DFT results

| formula | space group | theory | result |
|---|---|---|---|
| KAuS₃ | C2/c | r²SCAN+D3(BJ)-ATM | cell volume V 520.6 Å³; number of atoms in the cell 20 |
| CdHg3Se2Te2 | Pm | Stillinger-Weber (force field) | cell volume V 246.0 Å³; number of formula units Z 1 |
| InSn | Fddd | r2SCAN | cell volume V 430.3 Å³; number of atoms in the cell 16 |
| BaCu₂SiSe₂Te₂ | C2 | HSE06 | cell volume V (16 atoms) 445.2 Å³ |
| Sr₃Al₂Hf₂SiO₁₂ | I4₁/acd | HSE06 | cell volume V (Z = 8) 2058 Å³; volume per atom 12.86 Å³ |
| KOsBeH7 | P21 | r2SCAN | cell volume V (Z = 4) 448.4 Å³ |
| DyRuAsO | P4/nmm | PBEsol | cell volume V 127.5 Å³; number of formula units Z 2 |
| Zr₂Pd₂LiAg | Amm2 | PET-OMat-S (machine-learned potential) | cell volume V 214.9 Å³; number of atoms in the cell 12 |
| AuAsF₆ | Fm3̄m | SevenNet-l3i5 (machine-learned potential) | cell volume V 621.0 Å³; number of formula units Z 4 |
| RhAgCu₄ | Cm | PET-OMat-S (machine-learned potential) | cell volume V 159.3 Å³; number of atoms in the cell 12; volume per atom 13.27 Å³ |
| Ba₄Ga₄Al₃Si | I4̄2m | MACE-MPA-0 (machine-learned potential) | cell volume V 676.9 Å³; number of atoms in the cell 24; volume per atom 28.21 Å³ |
| Ca₂Cu₅O₇ | P2/m | r²SCAN+U+rVV10 | cell volume V 164.8 Å³; number of atoms in the cell 14 |
| TaCo₂Al₅ | I4/mmm | r2SCAN | cell volume V 215.8 Å³; number of atoms in the cell 16 |
| rhombohedral germanium monoselenide | - | r²SCAN+D4 | cell volume V (hexagonal axes) 139.4 Å³; number of formula units Z 3; volume per atom 23.23 Å³ |
| EuHBr | P4/nmm | r2SCAN | cell volume V 124.6 Å³; number of formula units Z 2 |
| RbNaO | F4̄3m | vdW-DF-cx | cell volume V (Z = 4) 245.5 Å³ |
| Zr₄CoNi₃Si₄ | Pm | r2SCAN | cell volume V 177.5 Å³; number of formula units Z 1 |
| marcasite-type FeSe2 | Pnnm | PET-MAD-S 1.6 (machine-learned potential) | cell volume V 99.24 Å³; number of formula units Z 2 |
| MoW₃Pt₄ | Fmm2 | PET-OMAD-S (machine-learned potential) | cell volume V 480.0 Å³; number of formula units Z 4 |
| Ag2SiS3 | Cmc21 | r2SCAN | cell volume V (24 atoms) 511.4 Å³ |
| samarium manganite (SmMnO₃) | R3̄ | r²SCAN+U | cell volume V (hexagonal axes) 346.5 Å³; number of formula units Z 6; volume per atom 11.55 Å³ |
| Zr₃Mg | Pmmm | PBEsol | cell volume V (Z = 1) 87.36 Å³ |
| CsBaRhH6 | F-43m | r2SCAN | cell volume V 586.4 Å³; number of atoms in the cell 36 |
| BaZnOS | P3m1 | PBEsol | cell volume V (4 atoms) 83.31 Å³ |
| Li₄HgSb₂ | R3̄m | r2SCAN | cell volume V (hexagonal axes, 21 atoms) 544.3 Å³; volume per atom 25.92 Å³ |
| MoFe₂AlN | P4/mmm | PBEsol | cell volume V 57.47 Å³; number of formula units Z 1 |
| MnZnSe₂ | C2/m | PBEsol | cell volume V (8 atoms) 149.0 Å³; volume per atom 18.63 Å³ |
| W3Nb | Pmm2 | GAM | cell volume V (Z = 2) 133.3 Å³ |
| Ti2In | P63/mmc | LDA | cell volume V 104.7 Å³; number of formula units Z 2; volume per atom 17.45 Å³ |
| KP₃ | I4/mcm | MACE-MPA-0 (machine-learned potential) | cell volume V 482.4 Å³; number of atoms in the cell 16 |
| Ca₂MgTeO₆ | P2₁/c | r2SCAN | cell volume V (20 atoms) 233.4 Å³ |
| Ga₃Al₄P₂As₅ | Cm | GFN1-xTB (tight binding) | cell volume V (28 atoms) 624.5 Å³; volume per atom 22.30 Å³ |